First-principles data

Within r2SCAN, ZrTiSbAs [P-3m1] is found to have a 5p orbital population per Sb atom (occupied states) of 3.7, a mean energy of the filled antimony 5p states measured from the Fermi level of -3.04 eV, a 4s orbital population per As atom (occupied states) of 1.5, a mean energy of the filled arsenic 4s states measured from the Fermi level of -11.96 eV, a 4p orbital population per As atom (occupied states) of 3.8 and a mean energy of the filled arsenic 4p states measured from the Fermi level of -4.00 eV. Ba2SnTeS6 [Pmn21] was studied in PBEsol, where its cell volume per atom equals 25.6 Å^3/atom. rhombohedral ZnTlAsSe [R3m, No. 160] was studied in PBEsol, where its wavenumber of the lowest-lying optical phonon at the Brillouin zone centre (negative if imaginary) equals 36.36 cm^-1. Within r2SCAN shifted to the HSE06 gap, tetragonal AgSbF₄ [I4₁md, No. 109] is found to have a direct absorption onset at α = 1 μm⁻¹ of 4.09 eV, a calculated energy difference ΔE (absorption onset minus band gap) of 0.58 eV, a direct absorption onset at α = 10 μm⁻¹ of 4.48 eV, an α at 589 nm (direct transitions only) of 0.00 per μm and a photovoltaic efficiency limit of a 0.5 μm film from direct optical transitions of 0.0 %. Within r2SCAN+U, ZnV3O6 [Pc] is found to have a modulus of rigidity (G) of 83 GPa and an elastic modulus (E) of 218 GPa. The (114) surface of Mg8TiHg7 [P4/mmm] was studied in RPBE, where its RPBE adsorption energy of H equals -0.59 eV. WTeSe/HfS₂ bilayer was studied in r2SCAN+rVV10 with HSE06 band edges, where its conduction band step from the bottom layer to the top layer equals 0.907 eV. Within PBEsol+DMFT, tetragonal TiSi₃C₄ [P4̄m2, No. 115] (under 16 GPa) is found to have a largest persistent d-electron local moment in the paramagnet of 0.025 μ_B and a largest instantaneous d-shell magnetic moment of 1.450 μ_B. Within r2SCAN+rVV10, monoclinic Cs₅S₂F [C2/c, No. 15] is found to have an energy above the hull (EAH) of 11 meV/atom, a cohesive energy of 3.04 eV per atom and a volumetric mass density of 4.24 g/cc. Within PBEsol + SOC, orthorhombic Nb₄AuIn [Cmmm, No. 65] is found to have a superconducting gap Δ of 0.098 meV, a London penetration depth λ_L of 49 nm, a SC coherence length (ξ) of 770 nm, a phonon-enhanced Sommerfeld coefficient of 12 mJ/(K² mol of formula units), an electronic density of states N(E_F) for both spin directions of 0.60 per eV per atom and a ħω_p of 4.9 eV. Within r2SCAN with HSE06 band edges, Dy substituting for Hf in cubic hafnium oxysulfide [P2₁3, No. 198] (defect formation energy minimized over growth conditions) (remark: further charges may be stable) is found to have a defect formation energy at mid-gap of 0.26 eV. monoclinic PuNbO₄ [C2/c, No. 15] was studied in r2SCAN, where its E_f equals -3.27 eV per atom. Within r2SCAN, the (110) orthorhombic Y₃Co₂ surface [Pnnm, No. 58] (Y-terminated, with Y beneath) is found to have a work function Φ of 2.79 eV. tetragonal In₄Ga₂P₃As₃ [P4̄m2, No. 115] was studied in SG4, where its directional harmonic mean hole mass ⟨1/m_h*⟩⁻¹ equals 0.068 mₑ, its VRH shear modulus G equals 32.60 GPa, its polycrystalline Young's modulus (Hill) equals 84.08 GPa, its elastic stiffness coefficient c11 equals 117.0 GPa and its elastic stiffness coefficient c12 equals 29.82 GPa. Within r2SCAN, the La–C complex (La_Al–C_Al) in alpha-aluminum(III) oxide (remark: the host may rearrange around C_Al(-2)) is found to have a binding energy of the complex for (C_Al-La_Al)²⁻ from C_Al²⁻ + La_Al⁰ (energy released on pairing) of 1.30 eV. Within r2SCAN+rVV10, rhombohedral MnSn₂Te₄ [R3̄m, No. 166] (remark: the magnetic order is undecided) is found to have a largest atomic magnetic moment of 4.20 μ_B, a net magnetization of 0.00 T, a magnitude of the spin polarization at the Fermi level of 0.00 % and a lowest energy among non-FM spin configurations, referenced to FM of -4 meV per magnetic atom. Within r2SCAN, orthorhombic CsWAsO₆ [Ima2, No. 46] is found to have a m*_h,b of 2.1 mₑ, a hole eff. mass (a direction) of 3.2 mₑ and a hole effective mass along the c axis of 3.5 mₑ. trigonal Eu₃Co₂H₁₂ [P3̄m1, No. 164] was studied in r2SCAN, where its net magnetization equals 1.45 T and its spin polarization at E_F equals 100 %. Within Boltzmann equation in r2SCAN, rhombohedral ZnBe₄Te₅ [R3m, No. 160] (temperature: 300) is found to have a r2SCAN direction-averaged lattice thermal conductivity κ_L at 300 K of 22.1 W/m·K, a lowest directional κ_L at 300 K (r2SCAN, phonon BTE) of 12.48 W/m·K, a κ_L,max/κ_L,min at 300 K (r2SCAN, BTE) of 2.16, a mean relative phonon linewidth at 300 K (BTE, r2SCAN) of 0.48 % and a Wigner coherence term as a fraction of the total lattice thermal conductivity at 300 K (r2SCAN, Boltzmann transport) of 1.16 %. orthorhombic CaPb₂S₃ [Immm, No. 71] was studied in r2SCAN+rVV10, where its volumetric mass density equals 6.04 g/cc, its decomposition energy (negative if stable) equals 15 meV/atom and its cohesive energy equals 4.20 eV per atom. Within r2SCAN+rVV10, orthorhombic Rb₂Pt₃S₄ [Fmmm, No. 69] (temperature: 300 K) is found to have a lattice thermal conductivity of 2.5 W/m·K, an isotopically pure lattice thermal conductivity of 2.5 W/m·K, a phonon thermal conductivity for a grain size of 100 nm of 2.0 W/m·K, a phonon thermal diffusivity D_ph of 1.6 mm²/s, a C_V of 1.57 MJ/(m³ K) and an anharmonic phonon line width in % of frequency (heat-capacity-weighted average) of 1.5. tetragonal BaCuIn₆ [P4/mmm, No. 123] was studied in r2SCAN, where its average QTAIM charge of Ba equals 1.22 e, its average QTAIM charge of Cu equals -0.38 e and its average QTAIM charge of In equals -0.14 e. Within r2SCAN, the (110) cubic Zn₄SeS₃ surface [P4̄3m, No. 215] (Zn₂SeS-terminated, with Zn₂S₂ beneath, from the bulk band edges) is found to have a surface IP of 6.25 eV. Within r2SCAN+rVV10, monoclinic FrGa₃Cl₈ [C2/m, No. 12] is found to have an energy above the hull (EAH) of 49 meV/atom, a volumetric mass density of 3.16 g/cc and a formation enthalpy with spin-orbit coupling of -1.492 eV per atom.